Calculated properties

monoclinic Ta6S was studied in r2SCAN meta-GGA (remark: metallic, and in good metals electrons carry most of the heat), where its bulk over shear modulus equals 2.49, its longitudinal sound speed equals 4.55 km/s, its transverse sound speed equals 2.33 km/s, its mean sound speed equals 2.61 km/s, its Debye temperature equals 299 K and its minimum lattice thermal conductivity equals 0.76 W/(m K).
Zr4Al11Ge in Pmmm was studied in r2SCAN meta-GGA, where its elastic constant (C44) equals 84.2 GPa, its elastic constant (C55) equals 84.2 GPa and its elastic constant (C66) equals 102 GPa.